Computed values

## monoclinic YMg$_{15}$ScSi$_7$O$_{32}$ [Cm]
r²SCAN0 results
magnetic moment per formula unit: 0.00 μB

## hexagonal Y$_{10}$Ga$_3$Sb$_3$ [P$\bar{6}$2m]
r2SCAN meta-GGA results
magnetic moment: 1.00 μB per formula unit

## hexagonal ReOs$_3$B$_4$ [P$\bar{6}$m2]
r2SCAN meta-GGA results
total spin moment: 0.00 μB per formula unit

## cubic MgCoNiIn [F$\bar{4}$3m]
HISS results
remark: other calculations of this phase find no net moment
magnetic moment: 1.65 μB/formula unit